DFT results

Q: What does r²SCAN give for KNbO3 (potassium niobium oxide) in Amm2?
A: The magnetization M is 0.0 Bohr magnetons per atom.

Q: What does r2SCAN+rVV10 with independent particles and HSE06's gap, at 589 nm give for K2SiP2 in Ibam?
A: The optical birefringence at λ = 589 nm (provided ħω is below the direct bandgap) is 0.408 and the refractive index n at 589 nm (below the direct band gap) is 2.52.

Q: What does LDA give for ScInSi2O7 in C2?
A: The directionally averaged hole effective mass (harmonic mean) is 2.163 m₀.

Q: What does a learned potential, on a structure that the potential relaxed and DFT didn't give for Na2CaH4 in Fd-3m?
A: The volume of the MLFF-optimized structure without DFT optimization is 15.68 Å³ per atom, the ΔEf with both energy and relaxation from an ML potential instead of DFT is -0.298 eV per atom and the ΔE_MLIP vs. competing phases (MLIP-relaxed, not DFT-relaxed) is 130 meV per atom.

Task: estimate the r2SCAN+rVV10 result for Tl3WO3F3 in P2_1.
Answer: calculated band-gap energy 3.4 eV

Task: estimate the r²SCAN result for ScSeF in I4/m.
Answer: magnetization M 0.0 Bohr magnetons per atom

Q: What does SCAN give for MoZrTiN3 in I4mm (remark: doubtful: it includes the strain energy of another functional's geometry)?
A: The formation energy from the elements is -1.4 eV per atom.

Experimentally, bulk Sn (α, Fd-3m) has a band gap of 0.0 eV (300 K).
Task: estimate the PBEsol result for the (001) surface of alpha-Sn in Fd-3m (4.9 Å film, hydrogen-capped).
Answer: calculated smallest direct gap 1.683 eV